Calculated properties

| Compound | Space group | Theory | CIE L* | CIELAB a* (+ red, − green) | Yellowness (b*) | Chroma (C*ab) |
|---|---|---|---|---|---|---|
| Hf₄SnSi | P4/mcc | DFT (r2SCAN) | 74 | 2 | 2 | 3 |
| LaCuGe₂ | Cmcm | DFT (r2SCAN) | 79 | 0.00 | 5 | 5 |